tetragonal AISe was studied in SOGGA, where its unit cell volume equals 431.7 Å³, its number of formula units Z equals 4 and its volume per atom equals 26.98 Å³.

Within r²SCAN, SbOF [Pca21] is found to have a conventional cell volume (12 atoms) of 197.6 Å³.